First-principles data

formula & symmetry & functional & remark & intrinsic Seebeck coefficient along the a axis at 300 K [μV/K] & intrinsic Seebeck coefficient along the a axis at 600 K [μV/K] & intrinsic Seebeck coefficient along the a axis at 900 K [μV/K] & undoped c-axis Seebeck coefficient at 300 K [μV/K] & undoped c-axis Seebeck coefficient at 600 K [μV/K] & undoped c-axis Seebeck coefficient at 900 K [μV/K] \\
\hline
Li$_{3}$TbBi$_{2}$ & P$\bar{3}$m1, #164 & r2SCAN + spin-orbit coupling & The undoped crystal's own electrons and holes change the coefficient by 10 μV/K or more up to 10²⁰ per cm³ at 300 K, up to 10²⁰ at 600 K and up to 10²⁰ at 900 K, and the second set's often at heavier doping and lower temperature too. Those values, of which some even have their sign reversed, hang on the overlap, and on giving electrons and holes the same relaxation time. r2SCAN can close a real gap. In the DFT code and without spin-orbit coupling, HSE06 gives these bands a gap of 0.02 eV & -27 & -43 & -50 & 2 & 14 & 30 \\
SrTe$_{2}$ & I4/mcm, #140 & r2SCAN + spin-orbit coupling & The undoped crystal's own electrons and holes change the coefficient by 10 μV/K or more up to 10¹⁸ per cm³ at 600 K and up to 10¹⁹ at 900 K, and the second set's often at heavier doping and lower temperature too. Those values, of which some even have their sign reversed, hang on the gap, and on giving electrons and holes the same relaxation time. r2SCAN usually makes a gap too narrow. HSE06 gives these bands a gap of 0.84 eV & -33 & -54 & -54 & 170 & 142 & 116 \\